crystal  case  theory  OH adsorption energy (HSE06+D4) [eV]
ilmenite-type NaBiO3(0001)  slab: large  the study of adsorption in HSE06+D4 (starting from r2SCAN's structures)  2.38